Calculated properties

We ran r²SCAN on MgZn2-type KAu₂ and found that its computed band gap including spin-orbit coupling is 0.00 eV.
When AgMg2GaS4 (I-42m) is calculated with vdW-DF3-opt2 (remark: doubtful), the mh* (harmonic average over directions) is 2.066 mₑ.
When electrons in Li2ZnSnSe4 (Pc) is calculated with r2SCAN + SOC, the thermoelectric power at 900 K and a carrier density of 1e+18 cm⁻³ is -649 uV/K, the thermoelectric power at 900 K and a carrier density of 1e+19 cm⁻³ is -453 uV/K, the thermoelectric power at 900 K and a carrier density of 1e+20 cm⁻³ is -272 uV/K and the thermoelectric power at 900 K and a carrier density of 1e+21 cm⁻³ is -121 uV/K.
When monoclinic NH₄V(NH₃)O(PO₄) (P2₁) is calculated with r2SCAN+U+rVV10, the conduction-band effective mass is 34.00 mₑ.
When the (132̄) facet of monoclinic Sc₅Ga₃ (C2/m) is calculated with r²SCAN, the electron work function is 3.5 eV.
When interstitial H in SrCa3Te4 (Cmmm) is calculated with DD-RSH-CAM, the charge-state transition level (+/-) referenced to the VBM is 1.30 eV and the charge-state transition level (+/-) under the CBM is 1.45 eV.
When the complex formed by H at an interstitial site and Si on the N site (Hᵢ–Si_{N}) in β-Si₃N₄ (P6₃/m) is calculated with r²SCAN, the metastable charge-state transition level (2+/+) referenced to the VBM is 1.34 eV, the metastable charge-state transition level (+/0) referenced to the VBM is 0.82 eV, the metastable charge-state transition level (0/-) referenced to the VBM is 4.26 eV and the metastable charge-state transition level (-/2-) referenced to the VBM is 3.46 eV.
Experiment gives TiN (Fm-3m) a plasma energy of 7 eV. When osbornite (TiN) is calculated with r2SCAN+D3(BJ), the D(E) averaged from about 0.2 eV below to about 0.2 eV above EF is 0.398 states/eV per atom, the mean magnitude of the group velocity on the Fermi surface is 7.420 10⁵ m/s, the directionally averaged bare plasma frequency is 7.963 eV and the orientationally averaged ρλ figure of merit is 5.934 10⁻¹⁶ Ω m².
We ran derived from a search for surface states (r2SCAN+rVV10) on monoclinic ordered Mg₀.₅Zn₀.₅BeSe₁.₅S₀.₅ (Pm) (remark: may differ on a face or cut of like energy) and found that its bulk bandgap retention at the surface with a semilocal functional is 89 %.
When rhombohedral Ga₄Al₂N₃AsP₂ (R3) (+2.4% biaxial strain in the (0001) plane) is calculated with WC, the D(E) averaged from about 0.4 eV below to about 0.4 eV above EF is 0.078 states/eV per atom.
When gamma-Cu₂V₂O₇ is calculated with r2SCAN shifted to the HSE06 gap, the energy at which direct absorption first reaches 1 per micrometre is 3.52 eV, the computed excess of the optical onset over the energy gap is 0.12 eV, the energy at which direct absorption first reaches 10 per micrometre is 3.74 eV, the direct contribution to the absorption coefficient at 589 nm is 0.00 per μm and the ideal solar cell efficiency η (thickness L = 0.5 μm, direct absorption) is 1.1 %.
When KUO(PO4) (C2/c) is calculated with r2SCAN+U, the net spin moment is 0.0 μB per atom.
We ran r2SCAN with HSE06 band edges on VRh₃/Si(111) (remark: this method failed its lab check) and found that its Schottky barrier Φn is 0.72 eV and its Schottky barrier Φp is 0.40 eV.
When orthorhombic Ba₃Ag₉Al₂ (Immm) is calculated with r²SCAN, the cell volume per atom is 25 Å^3/atom.
When a neutral vacant Hg site (Va_{Hg}) (site 2 of 4) in trigonal ordered Cd₀.₁₂₅Hg₀.₅Zn₀.₃₇₅S (P3m1) (48-atom cell, from the pure elements) is calculated with PET-OMat-S (machine-learned potential), the formation energy is 1.9 eV.
Measurements on Cu (Fm-3m) find a plasma energy of 8.88 eV (Drude fit to measured dielectric function). When 4H-Cu (P6₃/mmc) is calculated with r²SCAN, the unscreened plasma frequency is 9.03 eV, the rms Fermi velocity ⟨v_F²⟩^(1/2) is 11.0 ×10⁵ m/s, the ρ0 × λ is 6.72 ×10⁻¹⁶ Ω m², the minimum unscreened plasma frequency is 8.87 eV, the maximum Drude plasma frequency is 9.34 eV and the product of bulk resistivity and mean free path (ρ0λ) along the optimal axis is 6.65 ×10⁻¹⁶ Ω m².
We ran SevenNet-0 (machine-learned potential) on Li14MnCuO9 (P3) (+3% biaxial strain in the (0001) plane) and found that its E_strained − E_unstrained is 5.826 meV atom⁻¹ and its mean in-plane stress σ∥ (positive = tensile) is 3.218 GPa.
When La2SnAs (Cmcm) is calculated with r2SCAN+rVV10, the La 5d partial density of states at the Fermi level per eV per La atom is 0.72, the La 4f partial density of states at the Fermi level per eV per La atom is 0.044, the Sn 5s partial density of states at the Fermi level per eV per Sn atom is 0.004, the Sn 5p partial density of states at the Fermi level per eV per Sn atom is 0.38, the As 4s partial density of states at the Fermi level per eV per As atom is 0.001 and the As 4p partial density of states at the Fermi level per eV per As atom is 0.042.
When tetragonal Ni₅Zn₂Sb (I4/mmm) is calculated with r²SCAN, the avg. Bader vol. (Ni) is 11.6 Å3, the avg. Bader vol. (Zn) is 11.2 Å3 and the avg. Bader vol. (Sb) is 16.2 Å3.
When tetragonal Sr₃Zr₂Se₇ (I4/mmm) is calculated with GAM, the formation enthalpy is -1.1 eV/atom.
We ran r²SCAN on tetragonal LiZrPdIn (P4/nmm) and found that its cell volume per atom is 19 Å^3/atom.
We ran r2SCAN + SOC on electron carriers in monoclinic Sr₂InTaO₆ (C2/m) and found that its thermoelectric power at 900 K and a carrier density of 1e+18 cm⁻³ is -649 uV/K, its thermoelectric power at 900 K and a carrier density of 1e+19 cm⁻³ is -452 uV/K, its thermoelectric power at 900 K and a carrier density of 1e+20 cm⁻³ is -265 uV/K and its thermoelectric power at 900 K and a carrier density of 1e+21 cm⁻³ is -132 uV/K.
We ran r2SCAN+rVV10 on Ruddlesden–Popper Ba₃Zr₂O₇ and found that its computed band gap Eg is 3.7 eV.
We ran r²SCAN on hexagonal ZrAg₂ (P6/mmm) and found that its resistivity–mean free path product along the worst axis is 12.1 ×10⁻¹⁶ Ω m².